{"compound": "GaC4N2H4I3", "space_group": "P-1", "method": "HSE06", "calculated direct gap E_g^dir [eV]": 3.32, "bandgap calculated with spin–orbit coupling (SOC) [eV]": 3.14, "calculated direct gap E_g,dir with spin-orbit coupling included [eV]": 3.15}
{"compound": "GaAm3O6", "space_group": "Cmc21", "method": "HSE06", "calculated direct gap E_g^dir [eV]": 2.78}
{"compound": "triclinic Ba2Na2Si16Sr5", "space_group": "#1", "method": "HSE06", "calculated direct gap E_g^dir [eV]": 1.44, "bandgap calculated with spin–orbit coupling (SOC) [eV]": 1.27}
{"compound": "MgPa2O6", "space_group": "Pnnm", "method": "HSE06", "calculated direct gap E_g^dir [eV]": 4.71, "bandgap calculated with spin–orbit coupling (SOC) [eV]": 4.43, "calculated direct gap E_g,dir with spin-orbit coupling included [eV]": 4.43}
{"compound": "orthorhombic barium orthosilicate", "space_group": "#62", "system": "on the r2SCAN structure", "method": "G₀W₀@HSE06", "calculated direct gap E_g^dir [eV]": 7.87}
{"compound": "orthorhombic F5HgSc", "space_group": "#71", "method": "r2SCAN+rVV10", "calculated direct gap E_g^dir [eV]": 4.26, "bandgap calculated with spin–orbit coupling (SOC) [eV]": 3.33}
{"compound": "monoclinic Cl8KSbSr2", "space_group": "#10", "method": "HSE06", "calculated direct gap E_g^dir [eV]": 3.92, "bandgap calculated with spin–orbit coupling (SOC) [eV]": 3.79, "calculated direct gap E_g,dir with spin-orbit coupling included [eV]": 3.79}
{"compound": "orthorhombic MnPuSe3Tl", "space_group": "#63", "method": "r2SCAN+rVV10", "calculated direct gap E_g^dir [eV]": 0.78, "bandgap calculated with spin–orbit coupling (SOC) [eV]": 0.60}
{"compound": "orthorhombic silver tricyanomethanide", "space_group": "#46", "method": "HSE06", "calculated direct gap E_g^dir [eV]": 4.74}
{"compound": "orthorhombic Cs2F7RbSi", "space_group": "#65", "method": "HSE06", "calculated direct gap E_g^dir [eV]": 7.75, "bandgap calculated with spin–orbit coupling (SOC) [eV]": 7.74}
{"compound": "orthorhombic AsO4Ta", "space_group": "#52", "method": "HSE06", "calculated direct gap E_g^dir [eV]": 4.37, "bandgap calculated with spin–orbit coupling (SOC) [eV]": 4.26, "calculated direct gap E_g,dir with spin-orbit coupling included [eV]": 4.36}
{"compound": "rhombohedral F6MgPt", "space_group": "#148", "method": "HSE06", "calculated direct gap E_g^dir [eV]": 4.73, "bandgap calculated with spin–orbit coupling (SOC) [eV]": 4.60, "calculated direct gap E_g,dir with spin-orbit coupling included [eV]": 4.62}